Q: What does r2SCAN+rVV10 give for Ag and In on each other's sites in AgInTeSe [I212121] (charge: 0)?
A: The defect formation energy E_form of a closely spaced antisite pair is 0.89 eV.

Task: estimate the DFT-r2SCAN result for the (Cr_Nb + Nb_Cr) defect complex in cubic Laves phase NbCr2 (charge: 0).
Answer: defect formation energy E_form of a closely spaced antisite pair 1.34 eV

Task: estimate the r2SCAN+rVV10 result for Mo and Se on each other's sites in 2H-MoSe2 [P63/mmc] (charge: 0).
Answer: defect formation energy E_form of a closely spaced antisite pair 8.02 eV

Task: estimate the DFT-r2SCAN result for Sb and Sc on each other's sites in Sc2SbS [Pnma] (charge: 0).
Answer: defect formation energy E_form of a closely spaced antisite pair 8.55 eV